Calculated properties

DFT-PBEsol gives Cd2CrAl3O8 (R-3m) a largest atomic spin magnetic moment of 2.421 Bohr magnetons.
DFT-r2SCAN predicts that tetragonal La₈Zr (I4/mmm, No. 139) has a principal component of the electric field gradient at the zirconium site of 1.18 ×10²¹ V/m², an asymmetry parameter η of the Zr EFG tensor of 0.00, an absolute value of eQV_zz/h at the zirconium nucleus of 5.00 MHz and a highest NQR transition frequency for Zr of 1.50 MHz.
DFT-r2SCAN predicts that Y5Zn2Sn (I4/mcm) has an unscreened Drude plasma energy of 1.75 eV, a minimum unscreened plasma energy over polarizations of 1.40 eV, a first (lowest) plasmon energy of 13.04 eV, a localized surface plasmon resonance quality factor −ε1/ε2 at 633 nm of 0.38, a solar absorptance of an opaque sample of 45 % and a T_lum (film thickness 10 nm) of 44 %.
DFT-HSE06 predicts that orthorhombic Ca₄AuInN₂ (Amm2, No. 38) has a computed band gap with SOC of 0.00 eV.
DFT-r2SCAN gives rhombohedral CrPt₂Sn₄ (R-3m, No. 166) a computed energy band gap of 0.0 eV.
r2SCAN+U gives Ge2V2O7 (C2/c) an average QTAIM charge of Ge of 2.52 e, an average QTAIM charge of V of 1.97 e and an average QTAIM charge of O of -1.28 e.
DFT-r2SCAN gives cubic ZrRhCuGa (F-43m, No. 216) a reflectivity at 450 nm of 53 %, a reflectivity at 550 nm of 42 %, a reflectivity at 633 nm of 36 % and a reflectivity at 650 nm of 38 %.
MS-B86bl predicts that tetragonal W₂IrRu (I4/mmm, No. 139) (at the lattice parameters of W₂IrCo) has a computed energy band gap of 0.0 eV.